Calculated properties

Task: estimate the DFT (r2SCAN) result for HoAsS (Pnma).
Answer: energy above hull 0.0 meV/atom, states at Fermi level 0.007 per eV per atom, unenhanced Sommerfeld coefficient 0.051 mJ/(mol K²) and density 7.38 g/cm³

Q: What does DFT (r2SCAN) give for CuIr$_{3}$Y$_{4}$ (P4/mmm, tetragonal)?
A: The energy above hull is 32 meV/atom, the cohesive energy is 5.95 eV/atom, the states at Fermi level is 0.52 per eV per atom, the unenhanced Sommerfeld coefficient is 9.84 mJ/(mol K²), the density is 10.26 g/cm³ and the formation energy with spin-orbit coupling is -0.709 eV/atom.

Q: What does DFT (r2SCAN) give for Al$_{2}$Mg$_{6}$Ba (P4/mmm, tetragonal)?
A: The energy above hull is 18 meV/atom, the cohesive energy is 2.26 eV/atom, the states at Fermi level is 0.37 per eV per atom, the unenhanced Sommerfeld coefficient is 7.92 mJ/(mol K²) and the density is 2.47 g/cm³.

Task: estimate the DFT (r2SCAN) result for Pt$_{2}$Y$_{4}$O (P2$_{1}$/m, monoclinic).
Answer: energy above hull 71 meV/atom, cohesive energy 6.06 eV/atom, states at Fermi level 0.69 per eV per atom, unenhanced Sommerfeld coefficient 11.34 mJ/(mol K²), density 7.72 g/cm³ and formation energy with spin-orbit coupling -1.663 eV/atom

Q: What does DFT (r2SCAN) give for PtCo$_{3}$La$_{8}$ (P1, triclinic)?
A: The energy above hull is 88 meV/atom, the cohesive energy is 4.46 eV/atom, the states at Fermi level is 0.74 per eV per atom, the unenhanced Sommerfeld coefficient is 20.9 mJ/(mol K²), the density is 7.20 g/cm³ and the formation energy with spin-orbit coupling is -0.186 eV/atom.

Q: What does r²SCAN+rVV10 give for La$_{6}$GeP$_{2}$S$_{3}$ (C2/m, monoclinic)?
A: The energy above hull is 11 meV/atom, the cohesive energy is 5.86 eV/atom, the states at Fermi level is 0.32 per eV per atom, the unenhanced Sommerfeld coefficient is 9.0 mJ/(mol K²) and the density is 5.44 g/cm³.

Task: estimate the DFT (r2SCAN) result for VCr$_{2}$S$_{4}$ (Pbam, orthorhombic).
Answer: energy above hull 70 meV/atom, cohesive energy 4.44 eV/atom, states at Fermi level 0.38 per eV per atom, unenhanced Sommerfeld coefficient 6.30 mJ/(mol K²) and density 3.98 g/cm³

Task: estimate the DFT (r2SCAN) result for RhMn$_{5}$ (Amm2, orthorhombic).
Answer: energy above hull 37 meV/atom, cohesive energy 3.78 eV/atom, states at Fermi level 0.63 per eV per atom, unenhanced Sommerfeld coefficient 8.94 mJ/(mol K²) and density 7.33 g/cm³

Task: estimate the r²SCAN+U+rVV10 result for MoHg$_{3}$F$_{6}$ (C2/m, monoclinic).
Answer: energy above hull 49 meV/atom, states at Fermi level 0.08 per eV per atom, unenhanced Sommerfeld coefficient 1.9 mJ/(mol K²), density 8.29 g/cm³ and formation energy with spin-orbit coupling -1.884 eV/atom

Task: estimate the r²SCAN+U result for PuCr$_{2}$CuO$_{8}$ (Cmmm, orthorhombic).
Answer: energy above hull 147 meV/atom, states at Fermi level 0.36 per eV per atom, unenhanced Sommerfeld coefficient 10.2 mJ/(mol K²), density 6.87 g/cm³ and states at Fermi level with spin-orbit coupling 0.35 per eV per atom

Q: What does DFT (r2SCAN) give for GaCuY$_{2}$ (P4/mmm, tetragonal)?
A: The energy above hull is 67 meV/atom, the cohesive energy is 4.18 eV/atom, the states at Fermi level is 0.71 per eV per atom, the unenhanced Sommerfeld coefficient is 6.72 mJ/(mol K²) and the density is 5.88 g/cm³.

Task: estimate the DFT (r2SCAN) result for Li2BiWO6 (R3).
Answer: energy above hull 96 meV/atom, cohesive energy 4.98 eV/atom, states at Fermi level 0.22 per eV per atom, unenhanced Sommerfeld coefficient 5.2 mJ/(mol K²), density 7.41 g/cm³ and formation energy with spin-orbit coupling -1.877 eV/atom